indium trichloride (InCl3) [C2/m, no. 12]
functional: HSE06+D3
Cl–neighbour distance averaged over the 2 closest atoms: 2.529 Å